{"formula": "In1 Ir7", "sg": "No. 225", "xc": "rMS-RPBEl", "unit cell volume (Z = 4) [Å³]": 465.7}
{"formula": "α-VIr", "sg": "Cmmm", "xc": "r²SCAN+SOC", "unit cell volume [Å³]": 108.5, "number of formula units Z": 4, "volume per atom [Å³]": 13.57}
{"formula": "B4 Ru3", "sg": "No. 194", "xc": "r2SCAN", "volume of the conventional unit cell [Å³]": 134.0, "number of atoms in the cell": 14, "volume per atom [Å³]": 9.570}
{"formula": "Ir5 Ni1", "sg": "No. 65", "xc": "SevenNet-0 (machine-learned potential)", "unit cell volume [Å³]": 168.3, "number of atoms in the cell": 12}
{"formula": "TlLuF6", "sg": "R-3", "xc": "r2SCAN", "cell volume (hexagonal axes) [Å³]": 410.4, "number of formula units Z": 3, "volume per atom [Å³]": 17.10}
{"formula": "As4 Hg1 Mg1 Pb2", "sg": "No. 82", "xc": "r2SCAN", "volume of the unit cell (16 atoms) [Å³]": 474.6}
{"formula": "P1 S1 Ti1", "sg": "No. 129", "xc": "SG4", "unit cell volume [Å³]": 84.67, "number of atoms in the cell": 6}
{"formula": "ordered Mg2Si0.5Ge0.5", "sg": "No. 123", "xc": "PBE", "volume of the conventional unit cell [Å³]": 130.2, "number of atoms in the cell": 6}
{"formula": "F4 Fe1 Mn1", "sg": "No. 65", "xc": "PET-OMat-S (machine-learned potential)", "unit cell volume (12 atoms) [Å³]": 159.4, "volume per atom [Å³]": 13.28}
{"formula": "Gd1 O2 Sc1", "sg": "No. 166", "xc": "r2SCAN", "unit-cell volume (hexagonal axes, Z = 3) [Å³]": 208.7}
{"formula": "Ga3 Sb3 Se2 Te4", "sg": "No. 2", "xc": "LDA", "unit cell volume [Å³]": 316.5, "number of atoms in the cell": 12}
{"formula": "AgVCl3", "sg": "P63/mmc", "xc": "r²SCAN+U+rVV10", "cell volume (Z = 2) [Å³]": 219.6}
{"formula": "Ge1 Si2", "sg": "No. 156", "xc": "PET-OMat-S (machine-learned potential)", "cell volume (Z = 2) [Å³]": 128.4}
{"formula": "Pd4GeSi", "sg": "P-6m2", "xc": "PET-OMat-S (machine-learned potential)", "cell volume V [Å³]": 89.25, "number of formula units Z": 1}
{"formula": "HfS2", "sg": "P42/nmc", "xc": "HSE06", "volume of the conventional unit cell [Å³]": 121.8, "number of atoms in the cell": 6, "volume per atom [Å³]": 20.30}
{"formula": "ordered Hf0.75Zr0.25O2", "sg": "No. 121", "xc": "PBE", "unit cell volume [Å³]": 274.4, "number of atoms in the cell": 24, "volume per atom [Å³]": 11.43}
{"formula": "Ir2 La1 Ti2", "sg": "No. 139", "xc": "PBEsol", "volume of the conventional unit cell [Å³]": 195.2, "number of formula units Z": 2}
{"formula": "Ca2 F2 O2", "sg": "No. 2", "xc": "r²SCAN+rVV10", "unit cell volume [Å³]": 154.0, "number of formula units Z": 2}
{"formula": "LaW2Al4", "sg": "I4/mmm", "xc": "r2SCAN", "unit-cell volume (14 atoms) [Å³]": 251.2}
{"formula": "zinc-blende indium phosphide", "xc": "PBEsol", "conventional cell volume (8 atoms) [Å³]": 202.6}
{"formula": "Ga5 In1 N6", "sg": "No. 157", "xc": "PBEsol", "unit cell volume (12 atoms) [Å³]": 143.7}
{"formula": "pyrite-type platinum dibismuthide", "xc": "BLYP", "cell volume [Å³]": 344.5, "number of atoms in the cell": 12}
{"formula": "Ag2 Mn1 Rh5", "sg": "No. 139", "xc": "PBEsol", "remark": "not the ground state", "cell volume V (16 atoms) [Å³]": 224.9}
{"formula": "ordered SnS0.25Se0.75", "sg": "No. 166", "xc": "HSE06", "unit cell volume (hexagonal axes) [Å³]": 636.5, "number of atoms in the cell": 24, "volume per atom [Å³]": 26.52}
{"formula": "Eu1 La1 Mn2 O6", "sg": "No. 123", "xc": "MACE-MPA-0 (machine-learned potential)", "unit cell volume [Å³]": 120.7, "number of formula units Z": 1}
{"formula": "Ca1 Se3 Sn2", "sg": "No. 164", "xc": "r²SCAN+rVV10", "volume of the conventional unit cell [Å³]": 161.5, "number of formula units Z": 1}
{"formula": "Co2 Mn1 Mo1", "sg": "No. 225", "xc": "r2SCAN", "cell volume V [Å³]": 202.7, "number of atoms in the cell": 16}
{"formula": "Al3 As2 Sb1", "sg": "No. 156", "xc": "PET-OMat-S (machine-learned potential)", "unit cell volume [Å³]": 154.1, "number of formula units Z": 1}
{"formula": "Al2 Ga2 In1 P5", "sg": "No. 160", "xc": "PBEsol", "cell volume V (hexagonal axes) [Å³]": 637.5, "number of formula units Z": 3}
{"formula": "C2 Ge2 Pb1 Si3", "sg": "No. 156", "xc": "GFN1-xTB (tight binding)", "cell volume V (8 atoms) [Å³]": 138.4}
{"formula": "Fe3GaTe2 (FGaT)", "sg": "No. 194", "xc": "PBEsol", "volume of the unit cell [Å³]": 223.2, "number of formula units Z": 2}
{"formula": "GaAlN2", "sg": "P4/mmm", "xc": "PBEsol", "unit cell volume [Å³]": 35.55, "number of atoms in the cell": 4, "volume per atom [Å³]": 8.887}